manganese(IV) oxide (P3̄1m); r2SCAN+U; ΔHf: -1.76 eV per atom; vs experimental value: MnO2 (pyrolusite, P42/mnm): formation enthalpy -520.03 kJ/mol (298 K)
Ba2 Bi2 Sr1 (Ibam); r2SCAN+rVV10 shifted to the HSE06 gap; refractive index along the a axis at 589 nm: 4.42; index of refraction along b at a wavelength of 589 nm: 3.47; c-axis refractive index at 589 nm: 3.77
Ge2 Pb1 S1 Se2 (Imm2), at 6 gigapascals; AK13; photon energy at which the absorption coefficient reaches 10 μm⁻¹: 1.197 eV; optical reflectivity at a wavelength of 589 nm: 54.02 %; extinction coefficient at 589 nm: 2.565; refractive index at 193 nm: 0.839; extinction coefficient at 193 nm: 1.867
O2 Pb1 V1 (R3̄m), uniaxially strained by +3% along [11̄00]; DFT (PBEsol); V/N: 14.3 Å^3/atom
CuRu3O12 (R3c); r2SCAN meta-GGA; Curie point temperature: 52 K; magnetic transition temperature (MFA): 94 K
NaGdCu6O8 (Pm-3); r2SCAN+U; number of electrons in occupied 2p states per O atom: 5.1; occupied O 2p band center relative to the valence band maximum: -3.30 eV
half-Heusler HfCoSb (F-43m); r2SCAN meta-GGA (remark: signs depend on the cell's orientation); ionic Pockels coefficient r41: -0.95 pm/V
C1 Ge1 Si6 (P3m1); DFT (PBEsol); ΔHf: 0.29 eV per atom
SrIr2In5 (Immm); r2SCAN meta-GGA; bulk modulus K: 71 GPa
monoclinic SiP2O7 (P21/c), holes; r2SCAN with spin–orbit coupling (remark: The holes are so heavy that they may hop rather than move in bands, which the calculation assumes); Seebeck coefficient (1e+18 cm⁻³ doping, 300 K): 744 μV/K; Seebeck coefficient (1e+19 cm⁻³ doping, 300 K): 545 μV/K; Seebeck coefficient (1e+20 cm⁻³ doping, 300 K): 346 μV/K; Seebeck coefficient (1e+21 cm⁻³ doping, 300 K): 141 μV/K
c-Zr3N4 (I-43d); r2SCAN meta-GGA (remark: signs depend on the cell's orientation); second-order non-linear optical coefficient d14: 4.23 pm/V
Ag2 Cd1 S1 Sn1 Te3 (Cm), electron carriers; r2SCAN with spin–orbit coupling (remark: The undoped crystal's own electrons and holes change the coefficient by 10 μV/K or more up to 10¹⁸ per cm³ at 600 K and up to 10¹⁹ at 900 K, and the second set's often at heavier doping and lower temperature too. Those values hang on the gap, and on giving electrons and holes the same relaxation time. r2SCAN usually makes a gap too narrow. HSE06 gives these bands a gap of 0.57 eV); Seebeck coefficient (1e+18 cm⁻³ doping, 900 K): -97 μV/K; Seebeck coefficient (1e+19 cm⁻³ doping, 900 K): -160 μV/K; Seebeck coefficient (1e+20 cm⁻³ doping, 900 K): -140 μV/K